Computed values

Calculations on BeHg4SSe4 (R3m, #160) with PBEsol yield a unit cell volume (hexagonal axes) of 768.8 Å³ and a number of atoms in the cell of 30.
With PBEsol, we obtain for the hafnium tantalum phosphide Hf3TaP4 (P3m1, #156) a conventional cell volume of 136.4 Å³ and a number of atoms in the cell of 8.